According to PBE, FeOCl·H₂O (P2₁, No. 4) has a net moment per formula unit of 0.00 μB. According to r²SCAN+rVV10, NaCaSn3GeAs4 (Pm) has a total magnetic moment of 0.00 μB per formula unit.